Crystal & Symmetry & Case & lab value & Theory & Electron work function [eV] \\
\hline
La$_3$Ta$_2$N$_6$ (101) & I4/mmm & - & - & DFT (r2SCAN) & 2.45 \\
Ti$_3$GeN$_2$ (10$\bar{1}$0) & P6$_3$/mmc & - & - & DFT (r2SCAN) & 3.30 \\
3R-silver nickel oxide (10$\bar{1}$1) & - & top layer half a plane of O, then Ag & - & DFT (r2SCAN) & 5.55 \\
Y$_2$Fe$_{14}$Co$_3$ (10$\bar{1}$1) & R$\bar{3}$m & - & - & DFT (r2SCAN) & 3.84 \\
Hf$_2$TiPd$_4$As$_4$ (100) & Pm & top layer Pd, then As, As, Pd, Hf, Hf, Pd, As, As, Pd and Ti & - & DFT (r2SCAN) & 5.01 \\
HfZrTiTe$_6$ & Cm & 2D slab, 2L & - & r2SCAN+D3(BJ) & 4.95 \\
MgPt$_2$Sn$_3$ (212) & P4$_2$/mcm & - & - & DFT (r2SCAN) & 4.33 \\
Ir$_2$Rh$_3$ (010) & P2$_1$/m & film thickness 3.8 Å & - & hybrid DFT (HSE06) & 5.39 \\
NiCu$_2$Zn (111) & P4/mmm & top layer NiCu$_2$Zn, then NiCu$_2$Zn & - & DFT (r2SCAN) & 4.84 \\
CaCu$_4$P$_3$ (100) & P4/mmm & top layer Cu$_2$P$_2$, then CaCu$_2$P & - & DFT (r2SCAN) & 4.87 \\
Co (cobalt metal) & P6/mmm & (10$\bar{1}$0) facet, film thickness 11.2 Å & Co (phase not stated): work function 5 eV (typical literature value) & DFT (r2SCAN) & 4.64 \\
Ca$_3$Au$_4$ (14$\bar{5}$0) & R$\bar{3}$ & top layer Au, then Ca & - & DFT (r2SCAN) & 3.15 \\
Ti2ZnB2(0 1 0) slab & Cmmm & Zn-terminated, with Ti beneath & - & DFT (r2SCAN) & 4.44 \\
V5CrSi2 & P-4m2 & (110) surface, ending in half a plane of Si over 2 V & - & DFT (r2SCAN) & 4.54 \\
Mg$_2$Ag$_3$Ga (20$\bar{1}$) & Cmmm & - & - & DFT (r2SCAN) & 4.24 \\
PtPdNi2 & R-3m & (11-20) surface, 6.7 Å film & - & DFT (r2SCAN) & 4.57 \\
Zr$_4$BTe$_4$ (010) & C2/m & film thickness 3.7 Å & - & DFT (r2SCAN) & 4.05 \\
RuGaO$_4$ & - & (001)-cut slab, film thickness ca. 8 Å, Miller indices {101} in the underlying tetragonal lattice, S substitution at the outermost O positions & - & DFT (PBEsol) & 5.48 \\
TiRuGe & Ima2 & (110) surface, ending in Ti over Ru & - & DFT (r2SCAN) & 4.06 \\